{"compound": "MnCrB4", "space_group": "#191", "system": "periodic 2/2 multilayer", "method": "r2SCAN meta-GGA", "density of states within about 0.4 eV of the Fermi energy [states/eV per atom]": 0.324, "spin polarisation of the electronic states near the Fermi level [%]": 36.44, "largest local spin magnetic moment μ_spin [μ_B]": 2.837}
{"compound": "TiCoSi", "space_group": "#62", "system": "at 2 GPa", "method": "r2SCAN meta-GGA", "density of states within about 0.4 eV of the Fermi energy [states/eV per atom]": 0.706}
{"compound": "MgZr2ScRu2", "space_group": "#107", "method": "r2SCAN meta-GGA", "density of states within about 0.4 eV of the Fermi energy [states/eV per atom]": 0.571}
{"compound": "Y2Ge2Bi", "space_group": "#127", "system": "Cd_Bi defect, 1 out of 6", "method": "HSE12s", "density of states within about 0.4 eV of the Fermi energy [states/eV per atom]": 0.405}
{"compound": "ordered Ta0.5Nb0.5Mo4", "space_group": "#83", "system": "periodic 1/1 multilayer", "method": "DFT-LDA", "density of states within about 0.4 eV of the Fermi energy [states/eV per atom]": 0.547}
{"compound": "RhPtCu2", "space_group": "#123", "system": "Ga_Pt defect, 1 out of 8", "method": "GGA-PBEsol", "density of states within about 0.4 eV of the Fermi energy [states/eV per atom]": 1.244}
{"compound": "Sc5MnPd4", "space_group": "#123", "system": "AFM stacking of FM (100) layers", "method": "r2SCAN meta-GGA", "density of states within about 0.4 eV of the Fermi energy [states/eV per atom]": 0.696}
{"compound": "Ta2WSnS8", "space_group": "#8", "system": "at 1 GPa", "method": "vdW-DF3-opt1", "density of states within about 0.4 eV of the Fermi energy [states/eV per atom]": 0.388}
{"compound": "alpha-Ti", "space_group": "P63/mmc", "system": "Al substituting for Ti, 1 in 36", "method": "HSE06 hybrid DFT", "density of states within about 0.4 eV of the Fermi energy [states/eV per atom]": 0.665}
{"compound": "MnFe6Ge6", "space_group": "#191", "system": "ε_[11-20] = +2%, uniaxial", "method": "N12", "density of states within about 0.4 eV of the Fermi energy [states/eV per atom]": 0.876, "spin polarisation of the electronic states near the Fermi level [%]": -43.88, "largest local spin magnetic moment μ_spin [μ_B]": 3.532}
{"compound": "Nb4VCrC2N4", "space_group": "#8", "system": "+3% (100) biaxial strain, out-of-plane dimension fixed", "method": "GGA-PBEsol", "density of states within about 0.4 eV of the Fermi energy [states/eV per atom]": 0.426, "strain energy [meV atom⁻¹]": 43.14, "⟨σ∥⟩ (tension positive) [GPa]": 21.47}
{"compound": "Sr2PdGe2", "space_group": "#12", "system": "neutral V_Sr defect (11-fold site), 30 atoms/cell", "method": "GGA-PBEsol", "density of states within about 0.4 eV of the Fermi energy [states/eV per atom]": 0.535}
{"compound": "ordered Ga0.5Al0.5As0.125P0.125Sb0.75", "space_group": "#8", "method": "r2SCAN meta-GGA", "density of states within about 0.4 eV of the Fermi energy [states/eV per atom]": 0.046}
{"compound": "RuCuSn4", "space_group": "#69", "method": "DFT-LDA", "density of states within about 0.4 eV of the Fermi energy [states/eV per atom]": 0.390}
{"compound": "SnPTe3", "space_group": "#6", "system": "50% unlike-species pairs, Pm ordering", "method": "r2SCAN meta-GGA", "density of states within about 0.4 eV of the Fermi energy [states/eV per atom]": 0.280, "E − E(P21/m ordering) [meV atom⁻¹]": 3.903}
{"compound": "Nb5CrMn6", "space_group": "Immm", "method": "r2SCAN meta-GGA", "density of states within about 0.4 eV of the Fermi energy [states/eV per atom]": 0.642}
{"compound": "SnSi2", "space_group": "#53", "system": "ε_[010] = +1%, uniaxial", "method": "r2SCAN meta-GGA", "density of states within about 0.4 eV of the Fermi energy [states/eV per atom]": 0.110, "strain energy [meV atom⁻¹]": 0.673, "uniaxial stress (tension positive) [GPa]": 0.990}
{"compound": "Ba4Au3Al", "space_group": "#25", "system": "neutral V_Ba defect (site 3 of 4), 32 atoms/cell", "method": "r2SCAN meta-GGA", "density of states within about 0.4 eV of the Fermi energy [states/eV per atom]": 0.731}
{"compound": "Zr3VTe8", "space_group": "#166", "system": "As_Te defect (next to 1 V and 2 Zr), 1 out of 16", "method": "r2SCAN+D3(BJ)", "density of states within about 0.4 eV of the Fermi energy [states/eV per atom]": 0.387, "spin polarisation of the electronic states near the Fermi level [%]": 35.23, "net spin magnetization integrated over the cell [μ_B]": 2.487, "largest local spin magnetic moment μ_spin [μ_B]": 1.860}
{"compound": "NbCo6Al5", "space_group": "#65", "system": "neutral V_Co defect (next to 6 Al, 6 Co and 2 Nb), 36 atoms/cell", "method": "r2SCAN meta-GGA", "density of states within about 0.4 eV of the Fermi energy [states/eV per atom]": 0.416, "spin polarisation of the electronic states near the Fermi level [%]": 34.91, "net spin magnetization integrated over the cell [μ_B]": 6.52, "largest local spin magnetic moment μ_spin [μ_B]": 0.744}
{"compound": "CaCu4As2", "space_group": "#166", "method": "GAM", "density of states within about 0.4 eV of the Fermi energy [states/eV per atom]": 0.221}
{"compound": "La6Sc3Pd2Ir10Sb9", "space_group": "P2", "system": "far pair", "method": "r2SCAN meta-GGA", "density of states within about 0.4 eV of the Fermi energy [states/eV per atom]": 0.596}
{"compound": "HfTaO4", "space_group": "#10", "method": "rev-vdW-DF2", "density of states within about 0.4 eV of the Fermi energy [states/eV per atom]": 0.628}
{"compound": "Ta2Nb4CN5", "space_group": "#25", "system": "W_Ta defect (next to 6 N), 1 out of 8", "method": "r2SCAN+SOC", "density of states within about 0.4 eV of the Fermi energy [states/eV per atom]": 0.248}